Calculated properties

C$_{10}$H$_{8}$N$_{2}$ (#14); r²SCAN + spin-orbit coupling; spin-splitting energy ΔE (VB): 0.00 meV; linear spin-splitting coefficient for holes: 0.00 eV Å; conduction-electron spin splitting: 0.00 meV; conduction-band spin-splitting coefficient α: 0.00 eV Å
C$_{10}$H$_{16}$MoN$_{6}$ (#2); r²SCAN + spin-orbit coupling; spin-splitting energy ΔE (VB): 0.00 meV; linear spin-splitting coefficient for holes: 0.00 eV Å; conduction-electron spin splitting: 0.00 meV; conduction-band spin-splitting coefficient α: 0.00 eV Å
Li$_{7}$NbN$_{4}$ (#137); r²SCAN + spin-orbit coupling; spin-splitting energy ΔE (VB): 0.00 meV; linear spin-splitting coefficient for holes: 0.00 eV Å; conduction-electron spin splitting: 0.00 meV; conduction-band spin-splitting coefficient α: 0.00 eV Å
RaSiH$_{6}$ (#166); r²SCAN + spin-orbit coupling; spin-splitting energy ΔE (VB): 0.00 meV; linear spin-splitting coefficient for holes: 0.00 eV Å; conduction-electron spin splitting: 0.00 meV; conduction-band spin-splitting coefficient α: 0.00 eV Å
CuTe$_{2}$I (#14); r²SCAN + spin-orbit coupling; spin-splitting energy ΔE (VB): 0.00 meV; linear spin-splitting coefficient for holes: 0.00 eV Å; conduction-electron spin splitting: 0.00 meV; conduction-band spin-splitting coefficient α: 0.00 eV Å
C$_{13}$H$_{16}$N$_{2}$O$_{2}$S (#2); r²SCAN + spin-orbit coupling; spin-splitting energy ΔE (VB): 0.00 meV; linear spin-splitting coefficient for holes: 0.00 eV Å; conduction-electron spin splitting: 0.00 meV; conduction-band spin-splitting coefficient α: 0.00 eV Å
Li2CdHfF8 (I-4); r²SCAN + spin-orbit coupling; spin-splitting energy ΔE (VB): 16 meV; conduction-electron spin splitting: 0.00 meV
C16H12N2 (P21/c); r²SCAN + spin-orbit coupling; spin-splitting energy ΔE (VB): 0.00 meV; linear spin-splitting coefficient for holes: 0.00 eV Å; conduction-electron spin splitting: 0.00 meV; conduction-band spin-splitting coefficient α: 0.00 eV Å
CsRbPb$_{2}$As$_{2}$ (#156); r²SCAN + spin-orbit coupling; spin-splitting energy ΔE (VB): 140 meV; conduction-electron spin splitting: 300 meV; conduction-band spin-splitting coefficient α: 2.3 eV Å
RbAgB$_{2}$Br$_{8}$ (#148); r²SCAN + spin-orbit coupling; spin-splitting energy ΔE (VB): 0.00 meV; linear spin-splitting coefficient for holes: 0.00 eV Å; conduction-electron spin splitting: 0.00 meV; conduction-band spin-splitting coefficient α: 0.00 eV Å
Ta$_{2}$Se$_{3}$S$_{6}$ (#2); r²SCAN + spin-orbit coupling; spin-splitting energy ΔE (VB): 0.00 meV; linear spin-splitting coefficient for holes: 0.00 eV Å; conduction-electron spin splitting: 0.00 meV; conduction-band spin-splitting coefficient α: 0.00 eV Å
C$_{24}$H$_{38}$Br$_{2}$NiO$_{2}$P$_{2}$ (#2); r²SCAN + spin-orbit coupling; spin-splitting energy ΔE (VB): 0.00 meV; linear spin-splitting coefficient for holes: 0.00 eV Å; conduction-electron spin splitting: 0.00 meV; conduction-band spin-splitting coefficient α: 0.00 eV Å
α-lithium antimonide; r²SCAN + spin-orbit coupling; spin-splitting energy ΔE (VB): 0.00 meV; linear spin-splitting coefficient for holes: 0.00 eV Å; conduction-electron spin splitting: 0.00 meV; conduction-band spin-splitting coefficient α: 0.00 eV Å
CsLi2As (Pmmn); r²SCAN + spin-orbit coupling; spin-splitting energy ΔE (VB): 0.00 meV; linear spin-splitting coefficient for holes: 0.00 eV Å; conduction-electron spin splitting: 0.00 meV; conduction-band spin-splitting coefficient α: 0.00 eV Å
tellurium dioxide (#15); r²SCAN + spin-orbit coupling; spin-splitting energy ΔE (VB): 0.00 meV; linear spin-splitting coefficient for holes: 0.00 eV Å; conduction-electron spin splitting: 0.00 meV; conduction-band spin-splitting coefficient α: 0.00 eV Å
Zn$_{2}$GaTaN$_{4}$ (#31); r²SCAN + spin-orbit coupling; spin-splitting energy ΔE (VB): 3 meV; conduction-electron spin splitting: 0.00 meV